Q: What does r²SCAN give for Nb12MoO33 (P1) (remark: signs depend on the cell's orientation)?
A: The electrons' part of the Pockels coefficient (r31) is -0.11 pm/V, the electrons' part of the Pockels coefficient (r41) is 0.02 pm/V, the electrons' part of the Pockels coefficient (r62) is 0.11 pm/V, the electrons' part of the Pockels coefficient (r53) is -0.11 pm/V, the electrons' part of the Pockels coefficient (r21) is 0.11 pm/V and the electrons' part of the Pockels coefficient (r11) is -0.01 pm/V.